Simulation summary

FeB-type NiY, (001) surface plane, terminated by NiY over NiY / r2SCAN / electron work function 3.01 eV
GaNb3C [Cmcm], (010) surface plane / r2SCAN / electron work function 4.56 eV
Al2Ag3La [P6/mmm], (0001) surface plane, terminated by a half layer of Ag over LaAl2 / r2SCAN / electron work function 3.77 eV
Ni2MgCa3 [C2/m], (100) surface plane, terminated by Ca over Ca and Ca / r2SCAN+rVV10 / electron work function 2.93 eV